Calculated properties

AlB2-type yttrium diboride by DFT-PBE → unit cell volume 36.18 Å³, number of formula units Z 1, volume per atom 12.06 Å³
zirconium dodecaboride [Fm-3m] by DFT (LDA) → unit cell volume 389.0 Å³, number of atoms in the cell 52
Al1 Mo1 Ru2 [P4/mmm] by DFT-PBEsol → unit cell volume 54.98 Å³, number of formula units Z 1
Mo1 Rh2 Zr3 [P4/mmm] by DFT-r2SCAN → unit cell volume (Z = 1) 107.7 Å³, volume per atom 17.95 Å³
PtS2 [P-3m1] by HSE06+D3 → unit cell volume 51.15 Å³, number of atoms in the cell 3
rock-salt tin(II) telluride by rVV10 → unit cell volume (Z = 4) 269.3 Å³, volume per atom 33.66 Å³
K3 Pm1 Te6 Y2 [C2/m] by r2SCAN+rVV10 → unit cell volume 850.8 Å³, number of formula units Z 2
Bi2 Mg1 [Pnnm] by r2SCAN+rVV10 → unit cell volume 177.1 Å³, number of atoms in the cell 6
calcium metavanadate [Fm-3m] by DFT-r2SCAN → unit cell volume 406.6 Å³, number of atoms in the cell 36, volume per atom 11.30 Å³
N7 Pa3 Pu1 [Cmcm] by DFT-r2SCAN → unit cell volume (44 atoms) 618.2 Å³, volume per atom 14.05 Å³
InGa3S2Se4 [P1] by DFT-r2SCAN → unit cell volume (10 atoms) 254.6 Å³
rhombohedral LN [R3c] by MACE-MPA-0 (machine-learned potential) → unit cell volume (hexagonal axes, Z = 6) 335.5 Å³
Bi1 In1 Se3 [R3m] by r2SCAN+rVV10 → unit cell volume (hexagonal axes) 408.9 Å³, number of formula units Z 3
Ca1 Pd1 Sn1 [Pnma] by r2SCAN+rVV10 → unit cell volume (Z = 4) 268.0 Å³, volume per atom 22.33 Å³
Ru2 Sc1 Ta1 [Fm-3m] by DFT-r2SCAN → unit cell volume 253.4 Å³, number of atoms in the cell 16, volume per atom 15.84 Å³
Cu1 In6 Sb2 [P-62m] by r2SCAN+rVV10 → unit cell volume 225.5 Å³, number of formula units Z 1
barium ruthenate [R-3m] by DFT-r2SCAN → unit cell volume (hexagonal axes, 75 atoms) 1054 Å³
simple cubic Bi [Pm-3m] by DFT-r2SCAN → unit cell volume 34.52 Å³, number of atoms in the cell 1
Mg5Pd [P-62m] by DFT-HSE06 → unit cell volume (6 atoms) 117.8 Å³
Mn4 O12 Pb1 Pr3 [Pm] by PBE+U → unit cell volume (20 atoms) 244.6 Å³, volume per atom 12.23 Å³
Pd12 Y3 Zr1 [P4/mmm] by DFT-r2SCAN → unit cell volume 269.6 Å³, number of formula units Z 1
Ga1 Ge6 Te8 [R-3] by r2SCAN+rVV10 → unit cell volume (hexagonal axes, 45 atoms) 1330 Å³, volume per atom 29.56 Å³
Hg1 Mg1 S4 Zn2 [R3m] by DFT-HSE06 → unit cell volume (hexagonal axes) 529.7 Å³, number of atoms in the cell 24
Li2 Pb1 Se4 Th1 [P2/m] by r2SCAN+rVV10 → unit cell volume (Z = 1) 200.5 Å³
CuPt-ordered GaAlAs<sub>2</sub> by HSE06+D3 → unit cell volume (hexagonal axes) 265.1 Å³, number of formula units Z 3, volume per atom 22.09 Å³
InB2AlP4 [Pm] by vdW-DF2 → unit cell volume (8 atoms) 150.2 Å³, volume per atom 18.78 Å³
Au5 Be1 Sb3 V1 [Pm] by r2SCAN+rVV10 → unit cell volume (20 atoms) 394.4 Å³, volume per atom 19.72 Å³
Al1 Ni4 Si1 [P2<sub>1</sub>/m] by DFT-r2SCAN → unit cell volume (Z = 2) 131.0 Å³
S2 Te1 Zn3 [P3m1] by r2SCAN-L → unit cell volume 134.7 Å³, number of formula units Z 1
Ga1 Ni1 W1 [Cmmm] by SevenNet-l3i5 (machine-learned potential) (remark: doubtful: it relaxed to a cell whose proportions differ from the given one's by over 8%) → unit cell volume 165.0 Å³, number of atoms in the cell 12
As2 C1 Ca5 [P2<sub>1</sub>/c] by DFT-r2SCAN → unit cell volume (32 atoms) 803.5 Å³
AuCoO2 [P63/mmc] by DFT-PBEsol → unit cell volume (Z = 2) 86.22 Å³